Computed values

Ba2DyCu4O8 (space group Cmmm, orthorhombic) | r2SCAN | elastic constant C11: 289 GPa | elastic constant C12: 78.2 GPa | elastic constant C13: 112 GPa | elastic constant C22: 154 GPa | elastic constant C23: 56.5 GPa | elastic constant C33: 199 GPa
TmMg(100) (Pm-3m) deposited on Cu(111) (Fm-3m), fit 3 | r2SCAN+rVV10 | ideal work of separation (W_sep): 3.01 J/m² | shortest film–substrate distance: 2.58 Å | contact potential difference Φ(TmMg) − Φ(Cu): -1.78 eV
Ba6Ga5O (space group R-3c) | r2SCAN | logarithmic volume derivative of the magnetic moment: 0.90 | modulus of hydrostatic compression: 32.3 GPa
VRhIr4 (space group Cmmm, orthorhombic) | r2SCAN | free-carrier plasma frequency: 5.72 eV | Fermi-surface rms average of vF: 5.23 ×10⁵ m/s | ρλ: 8.72 ×10⁻¹⁶ Ω m² | ħω_p,min: 4.48 eV | maximum Drude plasma frequency: 6.63 eV | figure of merit ρλ along the optimal transport axis: 6.70 ×10⁻¹⁶ Ω m²
Nb2PdAl3(21-30) surface (space group P63/mmc, hexagonal) | r2SCAN | work function φ: 4.28 eV
BaPdAgSb2 (space group I-4m2, tetragonal) | r2SCAN+rVV10 | 5s-projected electron count per Sb site in the occupied bands: 1.7 | occupied Sb 5s band centre relative to EF: -9.72 eV | 5p-projected electron count per Sb site in the occupied bands: 3.9 | occupied Sb 5p band centre relative to EF: -3.14 eV
BaPdBi2 (space group Cmcm, orthorhombic) | r2SCAN+rVV10 | elastic constant C44: 18.3 GPa | elastic constant C55: 18.7 GPa | elastic constant C66: 22.8 GPa
CdGaSbS (space group R3m), Pr on Cd's site, in the growth that favours it most | r2SCAN+rVV10 with HSE06 band edges | charge-state +1 formation energy (EF at the VB maximum): 1.19 eV | charge-state 0 formation energy (EF at the VB maximum): 2.09 eV
VCoNiSi3 (space group R3m, rhombohedral) | PBEsol | atomic volume: 12.9 Å³ per atom
monoclinic hafnium(IV) oxide, (Sc_Hf + Sc_Hf) complex | r2SCAN | metastable ε(0/−) − Ev: 0.52 eV | metastable ε(−/2−) − Ev: 0.31 eV
Pb3Ge2Se2Te3 (space group Imm2, orthorhombic) | PBEsol | calculated smallest valence-to-conduction band gap at the same k-point: 0.180 eV
BaZnOS(010) (Cmcm) deposited on InGaP2(001) (P-4m2) [zincblende (100)] | r2SCAN+rVV10 | ideal work of separation (W_sep): 0.53 J/m² | shortest film–substrate distance: 2.59 Å | interfacial dipole: -0.44 eV
K3LiSe2 (space group Ibam, orthorhombic) | r2SCAN+rVV10 | effective hole mass along the crystallographic c axis: 1.7 mₑ | effective mass of holes in the a direction: 17 mₑ | mh* (∥ b): 27 mₑ
InSbTe3 (space group R3m) | r2SCAN+rVV10 | electron effective mass in the ab plane: 0.22 mₑ | electron m* (∥ c): 0.19 mₑ
ScNiGe (space group Pnma) | r2SCAN | Tc (μ* = 0.10): 0.44 K | Tc (μ* = 0.16): 0.00 K
YAuCuSi2(1 0 0) surface (space group I-4m2, tetragonal), 6.1 Å thick film | r2SCAN+SOC | work function φ: 4.34 eV